DFT results

* Mg2SeS (space group P3m1), Gd on Mg's site, site 1a at 0 0 0: r2SCAN with HSE06 band edges (remark: further charges may be stable; 4f levels left out) donor level (+/0) above E_v 3.27 eV, donor level (+/0) below E_c 0.59 eV
* Bi₂In₄S₉ (space group P3̄c1), S vacancy defect, 12g site at (0.03, 0.38, 0.92): HSE transition level (2+/0) above E_v 1.39 eV, transition level (2+/0) below E_c 0.56 eV, transition level (0/2−) above E_v 1.57 eV, transition level (0/2−) below E_c 0.38 eV
* La₃BO₃N₂ (space group Pnma), La vacancy defect, Wyck. 4c, x/a = 0.13, y/b = 0.25, z/c = 0.73: r2SCAN with HSE06 band edges transition level (3+/2−) above E_v 0.93 eV, transition level (3+/2−) below E_c 1.22 eV, triple acceptor level (2−/3−) above E_v 1.09 eV, triple acceptor level (2−/3−) below E_c 1.06 eV
* ordered Cd₀.₇₅Zn₀.₂₅S (space group P4̄3m), S antisite on the Zn site: HSE double donor level (2+/+) above E_v 0.17 eV, double donor level (2+/+) below E_c 2.16 eV, donor level (+/0) above E_v 0.89 eV, donor level (+/0) below E_c 1.44 eV, acceptor level (0/−) above E_v 1.77 eV, acceptor level (0/−) below E_c 0.57 eV
* ZnAlAsS (space group R3m), Al-site Si: DD-RSH-CAM donor level (+/0) above E_v 2.61 eV, donor level (+/0) below E_c 0.03 eV
* In₆MoO₁₂ (space group R3̄), Mo antisite on the In site: r2SCAN with HSE06 band edges (remark: further charges may be stable) triple donor level (3+/2+) above E_v 2.80 eV, triple donor level (3+/2+) below E_c 0.87 eV
* TlAlGeS₃ (space group P2₁/m), Al vacancy defect: r2SCAN with HSE06 band edges (remark: further charges may be stable) acceptor level (0/−) above E_v 0.01 eV, acceptor level (0/−) below E_c 1.10 eV, transition level (−/3−) above E_v 0.14 eV, transition level (−/3−) below E_c 0.97 eV
* CdGa₄Sb₄Se (space group R3m), Sb antisite on the Se site: DD-RSH-CAM acceptor level (0/−) above E_v 0.03 eV, acceptor level (0/−) below E_c 0.88 eV
* K₂Zr(BO₃)₂ (space group R3̄m), Zr vacancy defect: r2SCAN with HSE06 band edges transition level (3−/4−) above E_v 2.93 eV, transition level (3−/4−) below E_c 2.37 eV
* Y₄Si₂O₇S₃ (space group I4₁/amd), Si-site P: r2SCAN with HSE06 band edges transition level (+/−) above E_v 2.83 eV, transition level (+/−) below E_c 0.70 eV
* AuGeAs (space group C2), As-site C: HSE acceptor level (0/−) above E_v 0.00 eV, acceptor level (0/−) below E_c 0.45 eV
* AlN, pair made of Al-site Be and Al-site Zr: r²SCAN donor level (+/0) above E_v -0.04 eV, acceptor level (0/−) above E_v 4.50 eV